Hg$_3$Zn$_3$SeTe$_5$ in No. 25 by r2SCAN → unit cell volume (12 atoms) 370.0 Å³
HfNbZnIn in P4mm by LDA → unit cell volume 70.24 Å³, number of atoms in the cell 4
GaSr$_2$GeO$_6$ in No. 225 by r2SCAN+rVV10 → unit cell volume 454.4 Å³, number of formula units Z 4, volume per atom 11.36 Å³
TaCu in Pm-3m by EAM (force field) → unit cell volume (Z = 1) 29.08 Å³
In in Fm-3m by TPSS → unit cell volume 104.1 Å³, number of atoms in the cell 4
MoRuTi$_2$ in No. 123 by PBEsol → unit cell volume 58.81 Å³, number of formula units Z 1
Pb4Ge3Sn in Cmm2 by MACE-MPA-0 (machine-learned potential) (remark: doubtful: it relaxed to a cell whose proportions differ from the given one's by over 8%) → unit cell volume 544.2 Å³, number of formula units Z 2
YN in P63/mmc by r2SCAN → unit cell volume (4 atoms) 68.61 Å³